Calculated properties

Ca7Bi3N2 (Cmmm, orthorhombic) was studied in r2SCAN+rVV10, where its average partial charge on calcium by Bader partitioning equals 1.37 e, its average partial charge on bismuth by Bader partitioning equals -1.84 e and its average partial charge on nitrogen by Bader partitioning equals -2.03 e.

Th2TlH4 (I4/mcm, tetragonal) was studied in r²SCAN, where its average partial charge on thorium by Bader partitioning equals 1.90 e, its average partial charge on thallium by Bader partitioning equals -1.21 e and its average partial charge on hydrogen by Bader partitioning equals -0.65 e.

Bi25MnO40 (C2, monoclinic) was studied in r2SCAN+U, where its average partial charge on bismuth by Bader partitioning equals 1.88 e, its average partial charge on manganese by Bader partitioning equals 1.95 e and its average partial charge on oxygen by Bader partitioning equals -1.22 e.

La5PdCu2 (I4/mcm) was studied in r²SCAN, where its average partial charge on lanthanum by Bader partitioning equals 0.89 e, its average partial charge on palladium by Bader partitioning equals -1.94 e and its average partial charge on copper by Bader partitioning equals -1.27 e.

V4MnIr5 (P4/mmm, tetragonal) was studied in r²SCAN, where its average partial charge on vanadium by Bader partitioning equals 1.20 e, its average partial charge on manganese by Bader partitioning equals 0.84 e and its average partial charge on iridium by Bader partitioning equals -1.13 e.

Ta5Ru6Ga (Immm) was studied in r²SCAN, where its average partial charge on tantalum by Bader partitioning equals 1.23 e, its average partial charge on ruthenium by Bader partitioning equals -1.08 e and its average partial charge on gallium by Bader partitioning equals 0.36 e.

Sc10RuPd3 (P63/mmc) was studied in r²SCAN, where its average partial charge on ruthenium by Bader partitioning equals -3.19 e and its average partial charge on palladium by Bader partitioning equals -2.37 e.

Within r²SCAN, RhIr2Pd (R-3m) is found to have an average partial charge on rhodium by Bader partitioning of 0.14 e, an average partial charge on iridium by Bader partitioning of -0.09 e and an average partial charge on palladium by Bader partitioning of 0.03 e.

Mg4Ag3 (R-3, rhombohedral) was studied in r²SCAN, where its average partial charge on magnesium by Bader partitioning equals 1.48 e and its average partial charge on silver by Bader partitioning equals -1.97 e.

Y2Pt3AlSi4 (P-4m2, tetragonal) was studied in r²SCAN, where its average partial charge on yttrium by Bader partitioning equals 1.78 e, its average partial charge on platinum by Bader partitioning equals -2.19 e, its average partial charge on aluminum by Bader partitioning equals 1.86 e and its average partial charge on silicon by Bader partitioning equals 0.29 e.

Within r2SCAN+rVV10, Y6AgSe4 (Cmcm, orthorhombic) is found to have an average partial charge on silver by Bader partitioning of -2.48 e, an average partial charge on yttrium by Bader partitioning of 1.52 e and an average partial charge on selenium by Bader partitioning of -1.66 e.

Ca3Rh3Ge8 (C2/m, monoclinic) was studied in r²SCAN, where its average partial charge on calcium by Bader partitioning equals 1.37 e, its average partial charge on rhodium by Bader partitioning equals -0.71 e and its average partial charge on germanium by Bader partitioning equals -0.25 e.

Y2ScMg (Imm2, orthorhombic) was studied in r²SCAN, where its average partial charge on magnesium by Bader partitioning equals -1.18 e.

La2Ag4Zn3In (P-4m2, tetragonal) was studied in r²SCAN, where its average partial charge on lanthanum by Bader partitioning equals 1.57 e, its average partial charge on silver by Bader partitioning equals -0.70 e, its average partial charge on zinc by Bader partitioning equals -0.12 e and its average partial charge on indium by Bader partitioning equals 0.02 e.

Within r2SCAN+rVV10, La6OsI10 (P-1, triclinic) is found to have an average partial charge on lanthanum by Bader partitioning of 1.57 e, an average partial charge on osmium by Bader partitioning of -2.57 e and an average partial charge on iodine by Bader partitioning of -0.69 e.

Within r2SCAN+rVV10, C6H8FNO2 (P212121, orthorhombic) is found to have an average partial charge on carbon by Bader partitioning of 0.48 e, an average partial charge on hydrogen by Bader partitioning of 0.12 e, an average partial charge on oxygen by Bader partitioning of -1.09 e, an average partial charge on nitrogen by Bader partitioning of -1.00 e and an average partial charge on fluorine by Bader partitioning of -0.68 e.

Within r²SCAN, SrLaZn2 (P4/mmm, tetragonal) is found to have an average partial charge on strontium by Bader partitioning of 1.24 e, an average partial charge on lanthanum by Bader partitioning of 1.15 e and an average partial charge on zinc by Bader partitioning of -1.20 e.

VRh6Ir2 (C2/m, monoclinic) was studied in r²SCAN, where its average partial charge on vanadium by Bader partitioning equals 1.27 e, its average partial charge on rhodium by Bader partitioning equals -0.08 e and its average partial charge on iridium by Bader partitioning equals -0.38 e.

BaIr2Si9 (C2/c, monoclinic) was studied in r²SCAN, where its average partial charge on barium by Bader partitioning equals 1.32 e, its average partial charge on iridium by Bader partitioning equals -1.65 e and its average partial charge on silicon by Bader partitioning equals 0.22 e.

Within r2SCAN+U, Sr3Ga8Ti3O20 (P-1, triclinic) is found to have an average partial charge on strontium by Bader partitioning of 1.69 e, an average partial charge on gallium by Bader partitioning of 1.93 e, an average partial charge on titanium by Bader partitioning of 2.18 e and an average partial charge on oxygen by Bader partitioning of -1.35 e.

Fe2Ni6Pt (C2/m, monoclinic) was studied in r²SCAN, where its average partial charge on iron by Bader partitioning equals 0.59 e, its average partial charge on nickel by Bader partitioning equals -0.05 e and its average partial charge on platinum by Bader partitioning equals -0.86 e.

Ti2Cr4Ga3C3 (C2/c, monoclinic) was studied in r²SCAN, where its average partial charge on titanium by Bader partitioning equals 1.55 e, its average partial charge on chromium by Bader partitioning equals 0.96 e, its average partial charge on gallium by Bader partitioning equals -0.61 e and its average partial charge on carbon by Bader partitioning equals -1.70 e.

La4RhIrAu2 (P2/m, monoclinic) was studied in r²SCAN, where its average partial charge on lanthanum by Bader partitioning equals 1.45 e, its average partial charge on rhodium by Bader partitioning equals -1.62 e, its average partial charge on iridium by Bader partitioning equals -1.81 e and its average partial charge on gold by Bader partitioning equals -1.19 e.

Within r2SCAN+U, FeV4O12 (P1, triclinic) is found to have an average partial charge on iron by Bader partitioning of 2.03 e, an average partial charge on vanadium by Bader partitioning of 2.32 e and an average partial charge on oxygen by Bader partitioning of -0.94 e.

Within r²SCAN, ordered YSn0.5Si0.5 (P21/m, monoclinic) is found to have an average partial charge on yttrium by Bader partitioning of 1.53 e, an average partial charge on tin by Bader partitioning of -1.39 e and an average partial charge on silicon by Bader partitioning of -1.67 e.

Ba4ZnNb3O12 (Im-3m, cubic) was studied in r²SCAN, where its average partial charge on barium by Bader partitioning equals 1.59 e, its average partial charge on zinc by Bader partitioning equals 1.38 e, its average partial charge on niobium by Bader partitioning equals 2.70 e and its average partial charge on oxygen by Bader partitioning equals -1.32 e.

Within r²SCAN, GdOS (Cmce) is found to have an average partial charge on gadolinium by Bader partitioning of 2.08 e, an average partial charge on oxygen by Bader partitioning of -1.37 e and an average partial charge on sulfur by Bader partitioning of -0.71 e.

Rb5GdCr4O16 (P2/m) was studied in r²SCAN, where its average partial charge on rubidium by Bader partitioning equals 0.89 e, its average partial charge on gadolinium by Bader partitioning equals 2.27 e, its average partial charge on chromium by Bader partitioning equals 2.18 e and its average partial charge on oxygen by Bader partitioning equals -0.97 e.

Tl6OSe2 (C2/m, monoclinic) was studied in r2SCAN+rVV10, where its average partial charge on thallium by Bader partitioning equals 0.48 e, its average partial charge on oxygen by Bader partitioning equals -1.17 e and its average partial charge on selenium by Bader partitioning equals -0.86 e.

CeOCl (P4/nmm) was studied in r2SCAN+U, where its average partial charge on cerium by Bader partitioning equals 2.12 e, its average partial charge on oxygen by Bader partitioning equals -1.33 e and its average partial charge on chlorine by Bader partitioning equals -0.79 e.

Mg6ZnBi (Amm2, orthorhombic) was studied in r²SCAN, where its average partial charge on zinc by Bader partitioning equals -1.92 e and its average partial charge on bismuth by Bader partitioning equals -2.37 e.

SrSn2F6 (C2/c, monoclinic) was studied in r²SCAN, where its average partial charge on strontium by Bader partitioning equals 1.76 e, its average partial charge on tin by Bader partitioning equals 1.56 e and its average partial charge on fluorine by Bader partitioning equals -0.81 e.